{"compound": "Mg3Si6P8", "space_group": "P4332", "system": "substitutional O impurity at the P site, Wyckoff 24e, x = 0.11, y = 0.14, z = 0.38", "method": "r2SCAN with HSE06 band edges", "no-phonon line energy for hole trapping by the defect in charge state -1 [eV]": 1.44, "lattice relaxation energy for hole capture by the -1 charge state [eV]": 0.80, "mean phonon energy of the q → q + 1 hole-capture transition with q = -1 [meV]": 23, "Huang–Rhys factor S (lower bound, hole capture, q = -1)": 35.2, "classical hole capture barrier (q = -1) [eV]": 0.13, "vertical emission energy for radiative hole capture by the -1 state [eV]": 0.64}
{"compound": "AlInCu2Te4", "space_group": "I-4", "system": "interstitial H atom", "method": "r2SCAN+rVV10 with HSE06 band edges", "no-phonon line energy for hole trapping by the defect in charge state 0 [eV]": 0.79, "lattice relaxation energy for hole capture by the 0 charge state [eV]": 0.48, "mean phonon energy of the q → q + 1 hole-capture transition with q = 0 [meV]": 54, "classical hole capture barrier (q = 0) [eV]": 0.05}
{"compound": "In2Sr3P4", "space_group": "Pnnm", "system": "In-on-P antisite defect, 4g (0.25, 0.83, 0)", "method": "r2SCAN+rVV10 with HSE06 band edges", "no-phonon line energy for hole trapping by the defect in charge state -1 [eV]": 0.73, "lattice relaxation energy for hole capture by the -1 charge state [eV]": 0.27, "mean phonon energy of the q → q + 1 hole-capture transition with q = -1 [meV]": 20, "Huang–Rhys factor S (lower bound, hole capture, q = -1)": 13.7, "classical hole capture barrier (q = -1) [eV]": 0.20, "vertical emission energy for radiative hole capture by the -1 state [eV]": 0.46}
{"compound": "Bi3AcS6", "space_group": "P21/m", "system": "native S interstitial", "method": "r2SCAN+rVV10 with HSE06 band edges", "remark": "further charges may be stable", "zero-phonon line energy E_ZPL for capture of an electron by the defect with charge +3 [eV]": 1.72, "relaxation energy for electron capture in charge state +3 [eV]": 0.27, "⟨ħω⟩ (e⁻ capture, initial q = +3) [meV]": 30, "lower bound on the Huang–Rhys factor S for electron capture in charge state +3": 9.0, "classical electron capture barrier ΔEb (initial charge +3) [eV]": 1.92, "emission maximum assuming radiative electron capture by a center of charge +3 [eV]": 1.45}
{"compound": "zinc blende gallium arsenide", "space_group": "F-43m", "system": "substitutional Pb impurity at the Ga site", "method": "r2SCAN with HSE06 band edges", "no-phonon line energy for hole trapping by the defect in charge state 0 [eV]": 1.18, "lattice relaxation energy for hole capture by the 0 charge state [eV]": 0.14, "mean phonon energy of the q → q + 1 hole-capture transition with q = 0 [meV]": 26, "Huang–Rhys factor S (lower bound, hole capture, q = 0)": 5.3, "classical hole capture barrier (q = 0) [eV]": 2.03, "vertical emission energy for radiative hole capture by the 0 state [eV]": 1.05}
{"compound": "Ba2MgBiSb", "space_group": "Cmc21", "system": "C on Bi's site", "method": "r2SCAN+rVV10 with HSE06 band edges", "no-phonon line energy for hole trapping by the defect in charge state -1 [eV]": 0.65, "lattice relaxation energy for hole capture by the -1 charge state [eV]": 0.47, "mean phonon energy of the q → q + 1 hole-capture transition with q = -1 [meV]": 16, "Huang–Rhys factor S (lower bound, hole capture, q = -1)": 30.1, "classical hole capture barrier (q = -1) [eV]": 0.02}
{"compound": "alpha-bismuth tetratitanate", "system": "native Ti interstitial", "method": "r2SCAN with HSE06 band edges", "remark": "further charges may be stable", "no-phonon line energy for hole trapping by the defect in charge state 0 [eV]": 2.93, "lattice relaxation energy for hole capture by the 0 charge state [eV]": 0.52, "mean phonon energy of the q → q + 1 hole-capture transition with q = 0 [meV]": 73, "Huang–Rhys factor S (lower bound, hole capture, q = 0)": 7.1, "classical hole capture barrier (q = 0) [eV]": 2.81, "vertical emission energy for radiative hole capture by the 0 state [eV]": 2.41}
{"compound": "gallium(III) sulfide", "space_group": "Imm2", "system": "S monovacancy, Wyck. 2a, frac. coords. 0 0 0.24", "method": "r2SCAN with HSE06 band edges", "no-phonon line energy for hole trapping by the defect in charge state -1 [eV]": 2.05, "lattice relaxation energy for hole capture by the -1 charge state [eV]": 0.59, "mean phonon energy of the q → q + 1 hole-capture transition with q = -1 [meV]": 28, "Huang–Rhys factor S (lower bound, hole capture, q = -1)": 21.3, "classical hole capture barrier (q = -1) [eV]": 0.91, "vertical emission energy for radiative hole capture by the -1 state [eV]": 1.46}
{"compound": "orthorhombic perovskite GaYO3", "system": "native Ga interstitial", "method": "r2SCAN with HSE06 band edges", "remark": "further charges may be stable", "no-phonon line energy for hole trapping by the defect in charge state +2 [eV]": 3.89, "lattice relaxation energy for hole capture by the +2 charge state [eV]": 1.53, "mean phonon energy of the q → q + 1 hole-capture transition with q = +2 [meV]": 55, "classical hole capture barrier (q = +2) [eV]": 0.90, "vertical emission energy for radiative hole capture by the +2 state [eV]": 2.35, "full width at half maximum of the emission band at 300 K for hole capture at charge +2 [eV]": 0.77}
{"compound": "zirconium molybdate", "space_group": "C2/m", "system": "substitutional Nb impurity at the Mo site", "method": "DD-RSH-CAM", "zero-phonon line energy E_ZPL for capture of an electron by the defect with charge 0 [eV]": 3.40, "relaxation energy for electron capture in charge state 0 [eV]": 1.64, "⟨ħω⟩ (e⁻ capture, initial q = 0) [meV]": 74, "lower bound on the Huang–Rhys factor S for electron capture in charge state 0": 22.2, "classical electron capture barrier ΔEb (initial charge 0) [eV]": 0.47, "emission maximum assuming radiative electron capture by a center of charge 0 [eV]": 1.76}
{"compound": "ZrKCsS3", "space_group": "C2/c", "system": "K monovacancy", "method": "r2SCAN+rVV10 with HSE06 band edges", "remark": "further charges may be stable", "zero-phonon line energy E_ZPL for capture of an electron by the defect with charge 0 [eV]": 2.20, "relaxation energy for electron capture in charge state 0 [eV]": 0.90, "⟨ħω⟩ (e⁻ capture, initial q = 0) [meV]": 27, "lower bound on the Huang–Rhys factor S for electron capture in charge state 0": 32.9, "classical electron capture barrier ΔEb (initial charge 0) [eV]": 0.46, "emission maximum assuming radiative electron capture by a center of charge 0 [eV]": 1.29}
{"compound": "bismuth platinate", "space_group": "Fd-3m", "system": "substitutional Cl impurity at the O site, Wyck. 48f, x/a = 0.42, y/b = 0.12, z/c = 0.12", "method": "r2SCAN with HSE06 band edges", "remark": "further charges may be stable", "no-phonon line energy for hole trapping by the defect in charge state 0 [eV]": 1.49, "lattice relaxation energy for hole capture by the 0 charge state [eV]": 0.32, "mean phonon energy of the q → q + 1 hole-capture transition with q = 0 [meV]": 55, "Huang–Rhys factor S (lower bound, hole capture, q = 0)": 5.8, "classical hole capture barrier (q = 0) [eV]": 1.08, "vertical emission energy for radiative hole capture by the 0 state [eV]": 1.17}